At the DFT (r2SCAN) level, interstitial Zn in In3AlN4 (Cm) (remark: may include the filling of a band) shows a binding energy of one added Zn atom of -3.73 eV and a voltage for one added Zn atom of -1.87 V.